DFT results

When interstitial H at the TiSi(001)/Si(111) interface (incorporated dose: 1.95x10^14 at/cm2) is calculated with DFT (r2SCAN) (remark: an idealized interface; this method failed its lab check), the electron Schottky barrier height is 0.21 eV and the p-type Schottky barrier height is 0.56 eV.
When amorphous SiZrO4 on monolayer MoTe2 is calculated with r²SCAN with hybrid band edges (remark: a learned potential made the glass; this method failed its lab check), the electron injection barrier is 1.732 eV and the hole injection barrier is 4.203 eV.
When an Ag(111) coating on CaWO4(112) is calculated with r²SCAN+rVV10 with HSE06 band edges, the n-type Schottky barrier height is 1.37 eV.
When Cr(110) on HfO2(110) (polar orthorhombic hafnia structure) is calculated with r²SCAN+rVV10 with HSE06 band edges, the n-type Schottky barrier height is 1.86 eV.
We ran r²SCAN with HSE06 band edges on Zn/AlGaN2(0001) (remark: this method failed its lab check) and found that its n-type Schottky barrier height is 1.75 eV and its p-type Schottky barrier height is 2.43 eV.
When Ru2Si/Si(001), with segregated C is calculated with r²SCAN with HSE06 band edges (remark: this method failed its lab check), the n-type Schottky barrier height is 0.83 eV and the p-type Schottky barrier height is 0.29 eV.
We ran r²SCAN with HSE06 band edges on IrGe on SiGe(001) and found that its n-type Schottky barrier height is 0.835 eV and its p-type Schottky barrier height is 0.200 eV.
When Pm-3m NdCd(100) on I4/mmm Ba4As2O(001) is calculated with r²SCAN+rVV10 with HSE06 band edges (remark: this method failed a lab check: a barrier's change between two metals on one substrate; 4f levels left out), the n-type Schottky barrier height is -0.13 eV and the p-type Schottky barrier height is 1.26 eV.
We ran r²SCAN+rVV10 with HSE06 band edges on P6/mmm TaB2(10-11)/Fm-3m MgO(100) (remark: this method failed a lab check: a barrier's change between two metals on one substrate) and found that its n-type Schottky barrier height is 3.14 eV and its p-type Schottky barrier height is 3.56 eV.
We ran r²SCAN with HSE06 band edges on NbSn2 on AlN(10-10) (remark: this method failed its lab check) and found that its n-type Schottky barrier height is 2.30 eV and its p-type Schottky barrier height is 3.31 eV.
When a Ni(111) coating on BaWO4(001) is calculated with r²SCAN+rVV10 with HSE06 band edges, the n-type Schottky barrier height is 2.25 eV.
We ran r²SCAN+rVV10 with HSE06 band edges on Cmcm LaRh(010) on Cmcm AgCuS(010) (remark: this method failed a lab check: a barrier's change between two metals on one substrate) and found that its n-type Schottky barrier height is 0.48 eV and its p-type Schottky barrier height is 0.65 eV.
When IrO2/InP(001) is calculated with r²SCAN with HSE06 band edges (remark: this method failed a lab check: a barrier's change between two contacts on one III–V crystal; this method failed a lab check: a barrier's change between two nitrides or other such compounds on Si or Ge), the n-type Schottky barrier height is 0.370 eV and the p-type Schottky barrier height is 0.967 eV.
We ran r²SCAN+rVV10 with HSE06 band edges on Fddd TiGe2(010)/P-3m1 CaI2(0001) (remark: this method failed a lab check: a barrier's change between two metals on one substrate) and found that its n-type Schottky barrier height is 1.74 eV and its p-type Schottky barrier height is 2.54 eV.
We ran r²SCAN+rVV10 with HSE06 band edges on P6_3/mmc Hf2S(0001)/P6_3/mmc CuAlO2(10-10) (remark: this method failed a lab check: a barrier's change between two metals on one substrate) and found that its n-type Schottky barrier height is 1.22 eV and its p-type Schottky barrier height is 2.28 eV.
When P63/mmc Hf2S(10-12) on R-3m AgInO2(01-12) is calculated with r²SCAN+rVV10 with HSE06 band edges (remark: this method failed a lab check: a barrier's change between two metals on one substrate), the n-type Schottky barrier height is -0.200 eV and the p-type Schottky barrier height is 1.82 eV.
We ran r²SCAN+rVV10 with HSE06 band edges on Cmcm TiSi2(001) on Pnma MgB4(001) (remark: this method failed a lab check: a barrier's change between two metals on one substrate) and found that its n-type Schottky barrier height is 0.72 eV and its p-type Schottky barrier height is -0.05 eV.
We ran r²SCAN+rVV10 with HSE06 band edges on an Ag(111) coating on ZnWO4(010) and found that its n-type Schottky barrier height is 0.71 eV.
When P6_3/mmc La(0001)/Fm-3m CdF2(111) is calculated with r²SCAN+rVV10 with HSE06 band edges (remark: this method failed a lab check: a barrier's change between two metals on one substrate), the n-type Schottky barrier height is 0.484 eV and the p-type Schottky barrier height is 4.74 eV.
We ran r²SCAN with HSE06 band edges on Pt3Zn on ZnO(0001) (remark: this method failed its lab check) and found that its n-type Schottky barrier height is 0.72 eV and its p-type Schottky barrier height is 1.77 eV.
We ran r²SCAN+rVV10 with HSE06 band edges on P-3m1 HfTe2(0001)/P-4m2 InGaAs2(112) [zincblende (110)] (remark: this method failed a lab check: a barrier's change between two metals on one substrate) and found that its n-type Schottky barrier height is 0.315 eV and its p-type Schottky barrier height is 0.244 eV.
When Zr5Pb3/SiGe(001) is calculated with r²SCAN with HSE06 band edges (remark: this method failed its lab check), the n-type Schottky barrier height is 0.50 eV and the p-type Schottky barrier height is 0.54 eV.
When Pm-3m LaSn3(111) on R-3m RbLaO2(0001) is calculated with r²SCAN+rVV10 with HSE06 band edges (remark: this method failed a lab check: a barrier's change between two metals on one substrate), the n-type Schottky barrier height is 4.03 eV and the p-type Schottky barrier height is 0.71 eV.
When P6_3/mmc AuSn(10-10)/P2_1/c La2Si2O7(001) is calculated with r²SCAN+rVV10 with HSE06 band edges (remark: this method failed a lab check: a barrier's change between two metals on one substrate), the n-type Schottky barrier height is 3.46 eV and the p-type Schottky barrier height is 3.49 eV.
When Pm-3m ScAl3(110)/P-1 HfZrO4(101) [baddeleyite (-101)] is calculated with r²SCAN+rVV10 with HSE06 band edges (remark: this method failed a lab check: a barrier's change between two metals on one substrate), the n-type Schottky barrier height is 0.96 eV and the p-type Schottky barrier height is 4.41 eV.
When AuAl2/BeTe(110) is calculated with r²SCAN with HSE06 band edges (remark: this method failed a lab check: a barrier's change between two contacts on one III–V crystal; this method failed a lab check: a barrier's change between two nitrides or other such compounds on Si or Ge), the n-type Schottky barrier height is 2.10 eV and the p-type Schottky barrier height is 0.31 eV.
When HfC/InGaAs2(110) is calculated with r²SCAN with HSE06 band edges (remark: this method failed a lab check: a barrier's change between two contacts on one III–V crystal; this method failed a lab check: a barrier's change between two nitrides or other such compounds on Si or Ge), the n-type Schottky barrier height is -0.255 eV and the p-type Schottky barrier height is 0.774 eV.
When Cmce Ga(100)/Pnma GeSe(100) is calculated with r²SCAN+rVV10 with HSE06 band edges (remark: this method failed a lab check: a barrier's change between two metals on one substrate), the n-type Schottky barrier height is 0.762 eV and the p-type Schottky barrier height is 0.570 eV.
We ran DFT (r2SCAN) on substitutional Be on the Ga site at the Au(001)/GaAs(001) interface (incorporated dose: 1.56x10^14 at/cm2) (remark: a nearly equal site gives another shift; an idealized interface; this method failed its lab check on Si and Ge) and found that its electron Schottky barrier height is 0.88 eV and its p-type Schottky barrier height is 0.08 eV.
We ran r²SCAN with HSE06 band edges on Ni2B/Ga2AsP(001) (remark: this method failed its lab check) and found that its n-type Schottky barrier height is 1.01 eV and its p-type Schottky barrier height is 0.80 eV.
When Cmcm ZrGe2(010)/I4_1/a CaWO4(001) is calculated with r²SCAN+rVV10 with HSE06 band edges (remark: this method failed a lab check: a barrier's change between two metals on one substrate), the n-type Schottky barrier height is 0.868 eV and the p-type Schottky barrier height is 4.71 eV.
When CoSi on O-terminated diamond(001) is calculated with r²SCAN with HSE06 band edges (remark: this method failed its lab check), the n-type Schottky barrier height is 2.71 eV and the p-type Schottky barrier height is 2.59 eV.